Calculated properties

We ran hybrid DFT (HSE06) on Zn2SSe (I-42d) and found that its volume of the unit cell is 344.0 Å³ and its number of formula units Z is 4. When Mo3CAs (Cmcm) is calculated with PET-OMat-S (machine-learned potential), the volume of the conventional unit cell (Z = 4) is 276.4 Å³. When In2Se (P-3m1) is calculated with optB86b-vdW, the volume of the conventional unit cell is 83.22 Å³ and the number of formula units Z is 1. When InSnSb (P3m1) is calculated with DFT (r2SCAN), the unit-cell volume is 88.62 Å³ and the number of formula units Z is 1.